Simulation summary

lithium zirconium telluride LiZr2Te3 (P63/mmc) / r²SCAN+rVV10 / magnetic moment 0.00 μB/formula unit
Y-Cu-In compound Y12Cu5In (Immm) / revTPSS / magnetic moment 0.00 μB/formula unit
Sr4Bi4Mn2Nb4O23 (C2/m) / r²SCAN+U / magnetic moment 0.00 μB/formula unit
barium copper fluoride Ba2CuF6 (I4/mmm) / OFR2 (remark: other calculations of this phase find no net moment) / magnetic moment 1.00 μB/formula unit
Ra4Ti3O10 (Fmm2) / r²SCAN / magnetic moment 0.00 μB/formula unit
PbVO2S (P4/mmm) / BLYP (remark: another spin order may be lower) / magnetic moment 1.01 μB/formula unit
NiSO4 (Cmcm) / PBEsol (remark: in its own antiferromagnetic order) / magnetic moment 0.00 μB/formula unit
BaLuMn2O6 (P4/mmm) / r²SCAN (remark: another spin order may be lower) / magnetic moment 7.0 μB/formula unit
CoSi2Bi (Immm) / r²SCAN+rVV10 / magnetic moment 0.00 μB/formula unit
Sr12P5N2 (C2/m) / r²SCAN+rVV10 / magnetic moment 2.81 μB/formula unit
MnGaSe2Br (P2/m) / PBEsol (remark: not the ground state) / magnetic moment 4.74 μB/formula unit
Co3Si (P63/mmc) / revTPSS / magnetic moment 0.00 μB/formula unit
sodium niobium oxide Na2Nb4O11 (Cm) / r²SCAN / magnetic moment 0.00 μB/formula unit
WSiO5 (P321) / r²SCAN+rVV10 / magnetic moment 0.00 μB/formula unit
Zn2GaSbN4 (P21/c) / r²SCAN+rVV10 / magnetic moment 0.00 μB/formula unit
sodium manganese antimonide NaMnSb (P4/nmm) / B3LYP / magnetic moment 0.00 μB/formula unit